Formula & Symmetry & Case & Functional & Remark & Result \\
\hline
RbHSO3 & P-1 & - & HSE06 & - & calculated E$_{g}$ 6.41 eV \\
CsTl$_{2}$NpBr$_{8}$ & P2/m, No. 10 & - & r²SCAN+U & - & EFG V$_{zz}$ (Cs) 4.94 ×10²¹ V/m²; cesium electric field gradient (EFG) asymmetry parameter 0.30; absolute value of eQV_zz/h at the cesium nucleus 0.410 MHz; frequency of the uppermost Cs NQR line 0.087 MHz; EFG V$_{zz}$ (Tl) 14.3 ×10²¹ V/m²; thallium electric field gradient (EFG) asymmetry parameter 0.68 \\
Pd3Pt7Cu2 & P2/m & - & r²SCAN & - & Pd-site μ$_{spin}$ magnitude (incl. SOC) 0.00 μ_B; Pt-site μ$_{spin}$ magnitude (incl. SOC) 0.00 μ_B \\
Ba$_{3}$ThS$_{7}$ & Imm2, No. 44 & - & r²SCAN+rVV10 & - & atomic volume 28.2 A^3/atom \\
KTl2UCl8 & P2/m & - & r²SCAN+rVV10 & - & energy above the convex hull 65 meV/atom; cohesive energy per atom 3.60 eV/atom; density ρ 4.11 g/cc; formation enthalpy with spin-orbit coupling -1.738 eV/atom \\
Sr2CaAu4Al3 & P-4m2 & - & r²SCAN & - & nearest-neighbour Au–Al distance 2.54 Å; nearest-neighbour Ca–Au distance 2.86 Å; nearest-neighbour Sr–Au distance 3.41 Å \\
LuWO4Cl & P-1 & electrons & r²SCAN+SOC & - & Seebeck coefficient (1e+18 cm⁻³ doping, 300 K) -568 uV/K; Seebeck coefficient (1e+19 cm⁻³ doping, 300 K) -370 uV/K; Seebeck coefficient (1e+20 cm⁻³ doping, 300 K) -184 uV/K; Seebeck coefficient (1e+21 cm⁻³ doping, 300 K) -62 uV/K \\
La$_{10}$Ge$_{3}$Te$_{3}$ & P-62m, No. 189 & - & r²SCAN & - & electron count per formula unit in the interstitial region 0.37 \\
RbLiNpO$_{3}$ & Cmcm, No. 63 & - & r²SCAN+U & - & Np-site μ$_{spin}$ magnitude (incl. SOC) 2.49 μ_B \\
pseudowollastonite-type YSiO$_{2}$N & C2/c, No. 15 & N vacancy defect, site 8f at 0.1 0.34 0.12, in the growth that favours it most & r²SCAN with HSE06 band edges & further charges may be stable; By its imaginary polar vibration the perfect crystal would distort at 0 K, and these numbers are for the undistorted form & formation energy at the VBM for charge state +3 -4.94 eV; formation energy at the VBM for charge state +2 -3.34 eV; formation energy at the VBM for charge state +1 -2.12 eV; formation energy at the VBM for charge state 0 2.89 eV; formation energy at the VBM for charge state -1 7.32 eV \\
Cu2Au4Ge & Cmmm & - & r²SCAN & - & absorptive part of the interband relative permittivity at 3 eV 8.9; absorptive part of the interband relative permittivity at 5 eV 5.8 \\
Cd$_{3}$BeSe$_{4}$ & P-43m, No. 215 & - & r²SCAN+rVV10 & - & ΔE$_{f}$ -0.74 eV/atom \\
C10H2F4 & P21/c & - & r²SCAN+rVV10 & - & nearest-neighbour C–H distance 1.07 Å; minimum C–C interatomic distance 1.21 Å; nearest-neighbour C–F distance 1.33 Å \\
C40 TaSi2 & P6422 & (11-21) surface & BEEF-vdW, on RPBE's structures & - & BEEF-vdW oxygen adsorption energy E$_{ads}$ -1.31 eV \\
LaRuPdGe$_{2}$ & I-4m2, No. 119 & - & r²SCAN & - & product of resistivity and electron mean free path along the least favourable axis 23.3 ×10⁻¹⁶ Ω m² \\
MgV$_{2}$S$_{3}$ & P6$_{3}$/mmc, No. 194 & - & HSE06 & - & calculated direct gap E$_{g}$^dir 3.11 eV \\